DFT results

r2SCAN with HSE06 band edges gives Ca vacancy in Li4Ca2MgSi2N6 (space group C2/m) (in the growth that favours it most) an energy of formation for net charge +2 with the electron chemical potential at the VBM of 3.55 eV, an energy of formation for net charge +1 with the electron chemical potential at the VBM of 4.45 eV, an energy of formation for net charge -1 with the electron chemical potential at the VBM of 5.95 eV and an energy of formation for net charge -2 with the electron chemical potential at the VBM of 6.31 eV.
PBE predicts that half-Heusler LiCdP (space group F-43m) has a heat of formation of -0.5 eV atom⁻¹.
r2SCAN gives monoclinic KCdB3O6 (space group C2/c) an elastic constant C46 of 6.4 GPa.
r2SCAN predicts that orthorhombic MnPdAs2 (space group Pmn21) has a Drude plasma energy ħΩ_p of 4.80 eV, a Fermi-surface rms average of v_F of 5.86 ×10⁵ m/s, a figure of merit ρ_0λ of 13.7 ×10⁻¹⁶ Ω m², a smallest principal plasma frequency of 4.73 eV, a maximum plasma energy ħω_p of 4.86 eV and a product of resistivity and electron mean free path along the most favourable axis of 13.3 ×10⁻¹⁶ Ω m².